At the r²SCAN+rVV10 level, RbCrP2Se3S4 (space group C2) shows a mean electron mass of 3.90 m_e.
At the r²SCAN level, ScInSi2O7 (space group Imma) (-2% biaxial strain in the (001) plane) shows a mean electron mass of 0.54 m_e.
At the HSE06 level, Na2NiSnTe4 (space group I-4) shows a mean electron mass of 0.43 m_e.
According to WC, In3ScO6 (space group R-3) has a mean electron mass of 0.24 m_e.
According to r²SCAN, O14 P2 Pb3 W1 Zn3 (space group P321, No. 150) has a mean electron mass of 2.50 m_e.
At the LDA level, wurtzite GaAs (biaxial ε_∥ = -1.5%, (11-20) plane) (remark: doubtful: the result may have an error that comes from the set-up or the analysis) shows a mean electron mass of 0.06 m_e. In the lab, unstrained GaAs (zinc blende, F-43m) shows an electron mass of 0.067 m_e (0 K).
According to r²SCAN, ordered Ba0.5Sr0.5HCl (space group P4mm, No. 99) has a mean electron mass of 0.57 m_e.
According to r²SCAN, BaCu2Se2 (space group I4/mmm) has a mean electron mass of 0.32 m_e.